DFT results

crystal & space group & functional & result \\
\hline
V6Mn2Al & C2/m & r2SCAN & electrons per atom (filled shells, V 3d) 4.0; band centre from the Fermi level (filled shells, V 3d) -1.47 eV; electrons per atom (filled shells, Mn 3d) 5.8; band centre from the Fermi level (filled shells, Mn 3d) -2.25 eV; electrons per atom (filled shells, Al 3p) 2.6; band centre from the Fermi level (filled shells, Al 3p) -2.97 eV \\
TiPd3Al & Cmcm & r2SCAN & permittivity at 633 nm (ε1) 0.20; permittivity at 633 nm (ε2) 20 \\
PtVS$_4$ & P1 & r2SCAN+rVV10 & volume 19.1 Å³ per atom \\
MgPd$_5$Au$_2$ & I4/mmm & r2SCAN & states at Fermi level with spin-orbit coupling 0.54 per eV per atom \\